Calculated properties

r²SCAN predicts that the scandium copper germanide ScCuGe in P-62m has a unit cell volume (9 atoms) of 144.9 Å³. PET-OMAD-S+D3(BJ) (machine-learned potential) gives α-MgCl2 a conventional cell volume (hexagonal axes, Z = 3) of 188.8 Å³. r²SCAN predicts that CoCrO3 in R3c has a unit-cell volume (hexagonal axes) of 271.5 Å³, a number of formula units Z of 6 and a volume per atom of 9.050 Å³. r2SCAN+rVV10 gives Y5N4F2 in P-3m1 a unit-cell volume of 156.5 Å³ and a number of formula units Z of 1. HISS+SOC predicts that Hg3SeTe2 in I-4m2 has a conventional cell volume (Z = 2) of 387.6 Å³. vdW-DF2 gives intermetallic LuAg2 in I4/mmm a unit cell volume (6 atoms) of 135.6 Å³. r²SCAN gives Cs4PaO11C3 in C2/c a cell volume V (Z = 4) of 1459 Å³. r2SCAN+rVV10 predicts that the zinc indium titanium oxide ZnIn2TiO6 in R3 has a unit-cell volume (hexagonal axes, Z = 3) of 342.3 Å³. r²SCAN predicts that the yttrium copper silicide YCuSi2 in Cmcm has a volume of the unit cell (Z = 4) of 269.1 Å³ and a volume per atom of 16.82 Å³. r²SCAN gives MoSb2O8 in P2_1 a unit cell volume of 261.4 Å³, a number of formula units Z of 2 and a volume per atom of 11.88 Å³. optB88-vdW predicts that HfZr2PtAu2Al3 in Amm2 has a unit cell volume of 329.4 Å³ and a number of atoms in the cell of 18. r2SCAN+rVV10 gives CmIn31As32 in P-43m a unit-cell volume of 1814 Å³ and a number of atoms in the cell of 64. GFN1-xTB (tight binding) predicts that γ-Ti3O5 in C2/c has a unit cell volume of 302.6 Å³ and a number of atoms in the cell of 32. PBEsol+D3(BJ) gives intermetallic Li2AgSn in F-43m a volume of the unit cell (Z = 4) of 256.5 Å³. PBE gives Cs3As in P63/mmc (remark: doubtful: it relaxed to a cell whose proportions differ from the given one's by over 8%) a cell volume (8 atoms) of 433.9 Å³ and a volume per atom of 54.24 Å³. PET-MAD-S 1.6 (machine-learned potential) gives the platinum palladium germanide PtPdGe2 in Pmn2_1 a cell volume of 130.2 Å³ and a number of atoms in the cell of 8.